{"compound": "Sc5AgAu4", "space_group": "P4/mmm", "method": "r2SCAN", "absorption of a small sphere in water (400 to 700 nm) [μm²/μm³]": 26, "absorption of a small sphere in water (700 to 1350 nm) [μm²/μm³]": 9.7}